Calculations on monoclinic C12H4Br4O2 [P21/c, monoclinic] with r2SCAN+rVV10 yield an E_f of 0.00 eV atom⁻¹.
Calculations on interstitial In (In_i) in orthorhombic BaIn2Se4 [Fddd, orthorhombic] with r2SCAN+rVV10 with HSE06 band edges (remark: further charges may be stable) yield an emission bandwidth at room temperature for electron capture by a center of charge +3 of 0.56 eV.